formula & space group & theory & estimated energy gap from the Eu²⁺ 5d level to the bottom of the conduction band [eV] \\
\hline
RbKSi$_2$H$_6$ & Pm & r2SCAN+U ΔSCF estimate & 0.95 \\